First-principles data

AsS2Sb2 (space group C2/m, No. 12) by r2SCAN+rVV10 → bulk modulus K 34 GPa
BaSe3(001) deposited on Ca4As2O(001) by r2SCAN+rVV10 → ideal work of separation 0.860 J/m², d_min (film–substrate) 2.42 Å, interface dipole potential 1.48 eV
Cl6CoKSc (space group C2, No. 5) by r2SCAN+U+rVV10 → normalized first moment of the occupied Cl 3p projected density of states about the VBM -1.69 eV
Ca2Hg9Zn8 (space group R-3m) by DFT-r2SCAN → ΔE_f -0.09 eV/atom
copper tungsten selenide (Cu2WSe4) (space group P-42m, No. 111) by r2SCAN+rVV10 → shear modulus 17.1 GPa, modulus of elasticity 42.4 GPa, Poisson ratio 0.24, calculated density 6.22 g cm⁻³, bulk modulus 23.0 GPa, elastic anisotropy index Aᵁ 2.5
C2/c SrGeO3(11-1) on I4/mmm Bi2O2Te(112) by r2SCAN+rVV10 with HSE06 band edges → valence band lineup (SrGeO3 measured from Bi2O2Te) -3.51 eV
Ga6La2Sr (space group P6/mmm, No. 191), (10-12) surface by DFT-r2SCAN → work function φ 3.70 eV
MnO6SnY2 (space group R3, No. 146), 600 K by r2SCAN+U → phonon thermal conductivity (κ_ph) 3.7 W m⁻¹ K⁻¹, monoisotopic lattice thermal conductivity 3.7 W m⁻¹ K⁻¹, lattice thermal conductivity of a polycrystal with 100 nm grains 2.8 W m⁻¹ K⁻¹, lattice thermal diffusivity α_L 1.2 mm²/s, volumetric heat capacity at constant volume 2.97 MJ/(m³ K), anharmonic linewidth/frequency (heat-capacity-weighted, %) 4.3
BaBr6Cs2Mn (space group P-3m1, No. 164) by r2SCANh → net magnetic moment μ 0.50 Bohr magnetons per atom
AsLaRu2Si (space group I4mm, No. 107), at p = 6 GPa by HISS+SOC → theoretical energy band gap 0.00 eV
Bi3Cl4O4Y (space group Pmm2, No. 25) by r2SCAN shifted to the HSE06 gap + spin-orbit coupling → direct absorption onset at α = 1 μm⁻¹ 3.78 eV, theoretical energy difference ΔE (absorption onset minus band gap) 0.41 eV, direct absorption onset at α = 10 μm⁻¹ 4.35 eV, coefficient of direct absorption for 589 nm light 0.00 per μm, ideal solar cell efficiency for a 0.5 μm thick absorber with direct absorption only 0.4 %
As3Ga6N2Sb (space group P1, No. 1) by DFT-r2SCAN → mean atomic volume 19.1 Å³/atom
Ag4CaMg6 (space group P-6m2, No. 187) by DFT-r2SCAN → interband contribution to ε_2 at 3 eV 5.0, interband contribution to ε_2 at 5 eV 2.2
TaRuRhPd (space group Pmmm) by DFT-r2SCAN → interband contribution to ε_2 at 3 eV 30, interband contribution to ε_2 at 5 eV 10
In4Pd3Pt (space group R-3m, No. 166) by DFT-r2SCAN → second-order elastic constant C11 200 GPa, second-order elastic constant C12 117 GPa, second-order elastic constant C13 102 GPa, second-order elastic constant C33 206 GPa, second-order elastic constant C44 27.2 GPa, second-order elastic constant C14 -18.3 GPa
Cr3MgO13P3 (space group P2_1/m, No. 11) by r2SCAN+U → number of electrons in occupied 3d states per Cr atom 4.0, normalized first moment of the occupied Cr 3d projected density of states about the VBM -2.96 eV, number of electrons in occupied 3p states per P atom 1.0, normalized first moment of the occupied P 3p projected density of states about the VBM -6.92 eV, number of electrons in occupied 2p states per O atom 5.1, normalized first moment of the occupied O 2p projected density of states about the VBM -4.64 eV